Calculated properties

| Crystal | Space group | Functional | Remark | net magnetization [μB per atom] |
|---|---|---|---|---|
| CoHf2P | #11 | PBEsol | - | 0.00 |
| Zr3Fe2CoSn3 | P-62m | r2SCAN | - | 0.00 |
| In2BeTe4 | #82 | r²SCAN+rVV10 | - | 0.00 |
| La6Ni6P16S | I-43m | r2SCAN | - | 0.00 |
| Pb2FeNaO6 | #146 | optPBE-vdW | - | 0.17 |
| RuCoBaO5 | #131 | r2SCAN | - | 0.00 |
| Ba2Ni2GeP | Cmc21 | r2SCAN | - | 0.00 |
| Au2V | #63 | vdW-DF2 | in its own antiferromagnetic order | 0.00 |
| BiGa8As7 | #216 | HSE06 | - | 0.00 |
| Fe12U2P7 | #174 | r2SCAN | - | 0.16 |
| Ir4NiSc5 | #123 | r2SCAN | - | 0.00 |
| UAuKSe3 | #63 | r²SCAN+rVV10 | - | 0.33 |